Simulation summary

- TlBiCuCl6 [C2]: r²SCAN+rVV10 unit cell volume 526.7 Å³, number of formula units Z 2
- C15 ZrMo2 [Fd-3m]: PET-OMat-S (machine-learned potential) volume of the conventional unit cell 441.3 Å³, number of formula units Z 8
- MgTi2Pt9 [P4/mmm]: DFT-PBEsol conventional cell volume 177.9 Å³, number of atoms in the cell 12
- InAlBSb3 [Cm]: DFT-r2SCAN unit-cell volume (24 atoms) 650.8 Å³, volume per atom 27.12 Å³
- LaSc5Al4 [P4/mmm]: DFT-PBEsol cell volume 207.1 Å³, number of atoms in the cell 10
- BeZn3SeTe2S [Pmm2]: r²SCAN+D3(BJ) volume of the unit cell (Z = 1) 182.6 Å³, volume per atom 22.83 Å³
- HfSi5C6 [P3m1]: GFN1-xTB (tight binding) cell volume 145.1 Å³, number of formula units Z 1
- Ti4Te5 [C2/m]: r²SCAN+rVV10 volume of the conventional unit cell 885.2 Å³, number of formula units Z 4, volume per atom 24.59 Å³
- cubic double perovskite strontium aluminum tantalate: PET-OMat-S (machine-learned potential) cell volume (Z = 4) 485.8 Å³
- Ag3AuSe2 [R32]: DFT-PBEsol volume of the conventional unit cell (hexagonal axes, 18 atoms) 383.3 Å³
- Tl8V2O9 [P-3]: r²SCAN+rVV10 volume of the unit cell 418.9 Å³, number of atoms in the cell 19, volume per atom 22.05 Å³
- cubic PbHfO3 [Pm-3m]: r²SCAN+rVV10 unit cell volume 69.95 Å³, number of atoms in the cell 5
- Ta4WN5 [P-6m2]: rev-vdW-DF2 unit-cell volume 106.2 Å³, number of formula units Z 1, volume per atom 10.62 Å³
- Sc2In2GaN5 [C2/m]: r²SCAN+rVV10 unit cell volume 228.8 Å³, number of atoms in the cell 20
- SrCd2Ge2 [I4/mmm]: DFT-PBEsol conventional cell volume 232.3 Å³, number of atoms in the cell 10
- Ga5AlN6 [Cm]: BLYP+D3(BJ) conventional cell volume (24 atoms) 276.3 Å³
- SrAg2SiSSe3 [P1]: DFT-r2SCAN volume of the conventional unit cell (Z = 1) 195.1 Å³
- NiCu2O4 [I41/a]: DFT-PBE unit cell volume 279.8 Å³, number of formula units Z 4
- Ta2S5 [C2/m]: r²SCAN+rVV10 volume of the conventional unit cell (28 atoms) 603.1 Å³
- CePtPO [P4/nmm]: SCAN+rVV10 conventional cell volume 127.1 Å³, number of formula units Z 2
- Hf4Ir7Si6 [Im-3m]: DFT-r2SCAN volume of the unit cell 518.2 Å³, number of formula units Z 2, volume per atom 15.24 Å³
- GaAlAsSb [P3m1]: PET-OMAD-S (machine-learned potential) unit cell volume 102.4 Å³, number of atoms in the cell 4
- Sr2CaMgCl8 [Pmmm]: DFT-HSE06 volume of the conventional unit cell 353.9 Å³, number of atoms in the cell 12
- ZrVSe4 [P2/m]: r²SCAN+D3(BJ) unit cell volume (Z = 1) 136.4 Å³